Simulation summary

PaSc2K3Te6 (C2/m, no. 12) by r²SCAN+rVV10 → average QTAIM charge of K 0.78 e, average QTAIM charge of Sc 1.67 e, average QTAIM charge of Pa 1.86 e, average QTAIM charge of Te -1.26 e
TaNb7 (P4/mmm) by MACE-MPA-0 (machine-learned potential) → mean atomic volume 18 A^3/atom